First-principles data

When NbW in Pm, monoclinic is calculated with PBE, the cell volume V (6 atoms) is 101.7 Å³.